Computed values

α-germanium selenide (#62) | r²SCAN+rVV10 | conventional cell volume (Z = 4): 190.2 Å³
Ti2Sn3S10 (P-3m1) | r²SCAN+D3(BJ) | conventional cell volume (Z = 1): 322.9 Å³ | volume per atom: 21.53 Å³
LuMn3BeSi (#187) | r²SCAN | conventional cell volume (Z = 1): 89.58 Å³ | volume per atom: 14.93 Å³
La3NTe3 (Cmce) | r²SCAN+rVV10 | conventional cell volume: 1715 Å³ | number of formula units Z: 8
V4AuAlC2 (#187) | r²SCAN | conventional cell volume (8 atoms): 96.91 Å³
Sc3InN4 (#65) | SevenNet-l3i5 (machine-learned potential) | conventional cell volume: 191.2 Å³ | number of formula units Z: 2
CsHgVCl6 (C2) | r²SCAN+U+rVV10 | conventional cell volume: 576.2 Å³ | number of formula units Z: 2 | volume per atom: 32.01 Å³
PtSnO (#2) | r²SCAN+rVV10 | conventional cell volume (Z = 24): 1088 Å³ | volume per atom: 15.11 Å³
CuAu-ordered InGaP2 | PBEsol | conventional cell volume: 90.52 Å³ | number of formula units Z: 1
CaCoNiGe2 (#119) | LDA (remark: doubtful) | conventional cell volume (Z = 2): 153.7 Å³ | volume per atom: 15.37 Å³
LiCuNbO4 (C2/c) | r²SCAN | conventional cell volume: 318.9 Å³ | number of formula units Z: 4 | volume per atom: 11.39 Å³
RbLiAc2S4 (#63) | r²SCAN+rVV10 | conventional cell volume (32 atoms): 937.0 Å³ | volume per atom: 29.28 Å³
beta-silver aluminate | HSE06 | conventional cell volume: 205.5 Å³ | number of formula units Z: 4
BiPtI (#63) | r²SCAN+rVV10 | conventional cell volume: 341.6 Å³ | number of formula units Z: 4
CsCr2P2 (#139) | PET-OMat-S (machine-learned potential) | conventional cell volume (10 atoms): 238.9 Å³
BaPbLa2Ga2O8 (P21) | r²SCAN | conventional cell volume (Z = 2): 430.6 Å³
4H-silicon | GFN1-xTB (tight binding) | conventional cell volume: 176.0 Å³ | number of atoms in the cell: 8
MgNb2C (R-3m) | r²SCAN | conventional cell volume (hexagonal axes, Z = 3): 192.4 Å³
Sr2Sn (#225) | r²SCAN | conventional cell volume: 513.7 Å³ | number of formula units Z: 4
K3RhH6F12 (R-3) | r²SCAN+rVV10 | conventional cell volume (hexagonal axes): 791.3 Å³ | number of atoms in the cell: 66
PbNbO3 (#221) | MACE-MPA-0 (machine-learned potential) | conventional cell volume (Z = 1): 69.76 Å³
hcp tin (#194) | r²SCAN | conventional cell volume: 54.09 Å³ | number of atoms in the cell: 2
LiVCo2 (#225) | PBEsol | conventional cell volume: 168.0 Å³ | number of atoms in the cell: 16
Ru2PtPdNi4 (#25) | r²SCAN | conventional cell volume: 100.1 Å³ | number of formula units Z: 1